formula; symmetry; case; theory; remark; formation energy ΔE_f with the Fermi level at the center of the bandgap [eV]
rock-salt LaP; Fm-3m; S on P's site, in the growth that favours it most; r2SCAN+rVV10 with HSE06 band edges; Its formation energy is below zero at every Fermi level, so either the crystal takes up this defect in bulk, or a competing phase that would limit it isn't listed; -0.51
orthorhombic ordered Cd0.25Zn0.75Se; Amm2; substitutional aluminum on the zinc site (AlZn), 4e site at (0.5, 0.25, 0.25), most favorable growth conditions for the defect; r2SCAN+rVV10 with HSE06 band edges; -; -0.26
Ca6HfO8; Fm-3m; N on O's site, site 24e at 0.22 0 0, in the growth that favours it most; r2SCAN with HSE06 band edges; -; 1.83
hexagonal AgCuGa2O4; P-6m2; vacancy on the oxygen sublattice (VO), 2g (0, 0, 0.18), in the defect's most favourable growth limit; r2SCAN with HSE06 band edges; further charges may be stable; 2.79
triclinic Mg4ZrN4; P-1; interstitial magnesium (Mg_i), in the growth environment that most promotes this defect; r2SCAN with HSE06 band edges; further charges may be stable; 1.33
monoclinic ordered Hg0.5Zn0.5S; Cm; substitutional lithium on the mercury site (LiHg), at (0, 0, 0) on Wyckoff site 2a, growth optimized to form this defect; r2SCAN with HSE06 band edges; -; 0.09
cubic K2AgSb3O9; Pn-3; silver antisite on the potassium site (AgK), in the growth environment that most promotes this defect; r2SCAN with HSE06 band edges; -; 0.28
orthorhombic Ca2SnO4 (calcium orthostannate); Imma; interstitial oxygen (O_i), in the growth environment that most promotes this defect; r2SCAN with HSE06 band edges; further charges may be stable; 1.40
beta-silver bismuth selenide; -; selenium antisite on the bismuth site (SeBi), in the growth environment that most promotes this defect; r2SCAN with HSE06 band edges; -; 1.07
trigonal MgGeTeO6; P-31c; substitutional terbium on the magnesium site (TbMg), chemical potentials set by the host's decomposition products; r2SCAN with HSE06 band edges; further charges may be stable; 0.16
triclinic GaPSeS3; P1; vacancy on the sulfur sublattice (VS), at (0.36, 0.86, 0.26) on Wyckoff site 1a, growth optimized to form this defect; r2SCAN with HSE06 band edges; further charges may be stable; 1.34
monoclinic Cs2Ba3Cu2Sb2S10; C2/m; substitutional oxygen on the sulfur site (OS), Wyckoff 8j, (x, y, z) = (0.17, 0.26, 0.23), defect E_f minimized over growth conditions; r2SCAN+rVV10 with HSE06 band edges; further charges may be stable; 0.86
monoclinic HgZn2Te3; Cc; substitutional aluminum on the zinc site (AlZn), at (0.0, 0.42, 0.0) on Wyckoff site 4a, growth optimized to form this defect; r2SCAN+rVV10 with HSE06 band edges; -; 0.25
orthorhombic SrY2S4; Cmcm; substitutional zirconium on the yttrium site (ZrY), in the growth environment that most promotes this defect; r2SCAN+rVV10 with HSE06 band edges; further charges may be stable; -0.60
monoclinic Ag2HgSnTe2S2; C2; vacancy on the mercury sublattice (VHg), in the growth environment that most promotes this defect; r2SCAN+rVV10 with HSE06 band edges; -; 0.96
SrMg3SiN4; I41/a; Li on Mg's site, site 16f at 0.02 0.41 0.56, in the growth that favours it most; r2SCAN with HSE06 band edges; further charges may be stable; 0.32